First-principles data

Crystal  Space group  System  Theory  Remark  Result  experiment
intermetallic Y4Pd3Au  Pmm2  -  DFT-r2SCAN  -  g(E_F) 0.62 per eV per atom  -
HgCu2GeS4  Pmn2_1  external pressure of 12 GPa  DFT-HSE06  -  theoretical energy band gap 1.69 eV  HgCu2GeS4 (high-temperature orthorhombic, Pmn21) at ambient pressure: band gap = 1.6 eV
CuPdAsO  P4/nmm  T/K = 300  DFT-r2SCAN  -  median velocity of phonons carrying heat along the best-conducting direction 2.4 km/s; median heat-carrier lifetime in the most thermally conductive direction 3.6 ps  -
In2V3TiHf2C2  Fmmm  -  r2SCAN+SOC  -  enthalpy of formation -0.42 eV/atom  -
intermetallic Sc2CoNi  Fm-3m  (2 2 1) slab  r2SCAN+rVV10  -  specific surface energy 2.12 J m-2  -
intermetallic Zr2RuGa8  P4/mmm  point defect In_Ga (site 2 of 3), site fraction 1/32  DFT-PBEsol  -  substitution energy 0.44 eV  -
GaIn3LiP3TeS  C2  (1 5 0) slab  r2SCAN+rVV10  -  specific surface energy 0.71 J m-2  -
TbIrGe2 (terbium iridium germanide)  Immm  (1 0 3) slab, TbGe2 termination above 2 Ge  DFT-r2SCAN  -  surface relaxation Δz of the outer Tb atoms (relative to the slab center, outward positive) -0.17 angstrom; surface relaxation Δz of the outer Ge atoms (relative to the slab center, outward positive) -0.06 angstrom  -
ordered Hf0.25Zr0.75Zn2  P3m1  -  DFT-r2SCAN  -  enthalpy of formation -0.34 eV/atom  -
C2/m SrBi2O4(100) on Fm-3m GeTe(110)  -  -  r2SCAN+rVV10 with HSE06 band edges  -  valence band offset ΔE_v (positive if lower in GeTe) -1.14 eV; conduction band offset ΔE_c (positive if lower in GeTe) 2.11 eV  -
HgP2 (mercury phosphide)  R3m  -  HSE06+SOC  -  n_i at 600 K 2.4e+17 per cm³; n_i at 900 K 3.8e+18 per cm³  -
Ge5Te6  R-3m  -  r2SCAN+rVV10  -  phonon MFP at 50% of cumulative κ_L at room temperature from the Boltzmann transport equation with r2SCAN 10.3 nm; proportion of heat-carrying phonon scattering due to four-phonon interactions in an r2SCAN BTE calculation at room temperature 12.3 %  -
Sr2YGaS5 (strontium yttrium gallium sulfide)  Cmc2_1  -  DFT-r2SCAN  -  ⟨q_Bader⟩(Sr) 1.56 e; ⟨q_Bader⟩(Y) 2.02 e; ⟨q_Bader⟩(Ga) 1.27 e; ⟨q_Bader⟩(S) -1.28 e  -
TiSr2O3F2  P4/nmm  point defect La_Sr, 2c site at fractional coordinates (0.25, 0.25, 0.4), growth optimized for forming this defect  r2SCAN with HSE06 band edges  further charges may be stable  E_form (E_F at midgap) -0.63 eV  -
V2Cu3Sb4 (vanadium copper antimonide)  P6_3/mmc  -  DFT-r2SCAN  -  u_rms,∥c(V, 298 K) 0.071 angstrom; root mean square atomic displacement (V, ⊥ c, 298 K) 0.067 angstrom; u_rms,∥c(Cu, 298 K) 0.107 angstrom; root mean square atomic displacement (Cu, ⊥ c, 298 K) 0.127 angstrom; u_rms,∥c(Sb, 298 K) 0.087 angstrom; root mean square atomic displacement (Sb, ⊥ c, 298 K) 0.083 angstrom  -
SrCuH4 (strontium copper hydride)  I4/mcm  -  DFT (LDA)  doubtful: it includes the strain energy of another functional's geometry  enthalpy of formation -0.17 eV/atom  -
alpha-VBiPbO5  -  (1 -1 0) slab  DFT-r2SCAN  -  specific surface energy 0.28 J m-2  -
Pb3S2BrCl  Cm  -  rSCAN  -  enthalpy of formation -0.93 eV/atom  -
intermetallic Sr2PtCu3Sn4  P-4m2  -  DFT-r2SCAN  -  unscreened free-electron (Drude) plasma energy 5.25 eV; unscreened plasma energy (minimum over polarisation directions) 3.11 eV; lowest plasmon frequency 12.31 eV; −ε_1/ε_2 at 633 nm 0.81; α_s (opaque sample) 36 %; luminous transmittance T_lum for a 10 nm thin film 42 %  -
intermetallic MgPt2Zn4  P4_2/mnm  -  DFT-r2SCAN  -  rigidity modulus 23 GPa; E-modulus 64 GPa  -
BiScS2 (bismuth scandium sulfide)  C2/c  -  r2SCAN+rVV10  -  N(E_F) including spin-orbit coupling 0.15 per eV per atom  -
intermetallic V5Fe6Zn  Immm  -  DFT-r2SCAN  -  minimum V–Fe interatomic distance 2.50 angstrom; minimum Fe–Zn interatomic distance 2.58 angstrom  -
LaCoC2 (lanthanum cobalt carbide)  Amm2  -  DFT-r2SCAN  metallic, and in good metals electrons carry most of the heat  bulk-to-shear modulus ratio 1.95; longitudinal sound velocity v_L 6.22 km/s; transverse wave speed c_T 3.43 km/s; v_m 3.82 km/s; Debye temp. 477 K; glass limit of κ_lat 1.3 W/(m·K)  -
CaBe2As2 (calcium beryllium arsenide)  P-3m1  electron transport  r2SCAN+SOC  The undoped crystal's own electrons and holes change the coefficient by 10 μV/K or more up to 10¹⁸ per cm³ at 900 K, and the second set's often at heavier doping and lower temperature too. Those values hang on the gap, and on giving electrons and holes the same relaxation time. r2SCAN usually makes a gap too narrow. HSE06 gives these bands a gap of 1.14 eV  maximum power factor divided by relaxation time at room temperature 32 ×10¹⁰ W/(m K² s); maximum power factor divided by relaxation time at 600 K 69 ×10¹⁰ W/(m K² s); maximum power factor divided by relaxation time at 900 K 100 ×10¹⁰ W/(m K² s)  -
ordered Ag2Te0.5Se0.5  P4mm  -  rVV10  -  cell volume per atom 26.4 Å³ per atom  -
NiSi (nickel silicide)  Pmmn  strained +2.25% in shear between [001] and [010]  DFT-HSE06  -  lowest ω_opt(Γ) (< 0 if imaginary) 188.0 cm^-1  -
Pt2RhSi (platinum rhodium silicide)  Fmmm  -  DFT-r2SCAN  -  color coordinate L* 80; color coordinate a* 0.00; CIELAB b* 0.00; chroma C* 1  -
TiPd9Zn2  P4/mmm  -  DFT-r2SCAN  -  real part of the dielectric constant at a wavelength of 633 nm -9.0; imaginary part of the relative permittivity at 633 nm 38  -
intermetallic Y2CoNiZn  Imm2  -  DFT-r2SCAN  -  maximum sphere-projected spin moment 1.18 Bohr magnetons  -
Ca2Ru2Ge2C  C2/m  -  DFT-r2SCAN  -  color coordinate L* 72; color coordinate a* -1; CIELAB b* -4; chroma C* 4  -
ZnMg4S3Se2  R3m  (0001) in-plane biaxial strain of -1%  DFT-PBEsol  -  lowest ω_opt(Γ) (< 0 if imaginary) 32.94 cm^-1; average electronic part of the relative permittivity 4.832; mean long-wavelength refractive index 2.198; birefringence n_∥ − n_⊥ relative to the optic axis -0.045  -
Ba6N3H2I  P-3m1  -  r2SCAN+rVV10  -  V_zz(H) 0.028 ×10²¹ V/m²; H quadrupolar asymmetry parameter η_Q 0.00; modulus of the hydrogen nuclear quadrupole coupling e²Qq/h 0.0019 MHz; highest-frequency H NQR line 0.0015 MHz; V_zz(I) 16.6 ×10²¹ V/m²; I quadrupolar asymmetry parameter η_Q 0.00  -